DFT results

Cs₂TeS₂ (Cmc2₁)
functional: r²SCAN+rVV10
energy above hull: 0.0 meV/atom
cohesive energy: 3.09 eV/atom
density: 4.27 g/cm³
formation energy with spin-orbit coupling: -1.041 eV/atom